DFT results

r²SCAN gives BiCsF6 in No. 148 a density of 5.05 g/cm^3, a signed distance to the hull of all other phases (positive above) of -128 meV atom⁻¹ and a cohesive energy per atom of 3.44 eV atom⁻¹. HSE gives wurtzite CdSe a calculated band gap of 1.31 eV. Experimentally, it has a band gap of 1.73 eV (wurtzite, at Γ). r²SCAN+rVV10 predicts that CdSb8As in No. 166 has an enthalpy of formation of 0.06 eV atom⁻¹. r²SCAN gives HfNb2B4 in Immm a magnetic moment of 0.00 Bohr magnetons per atom.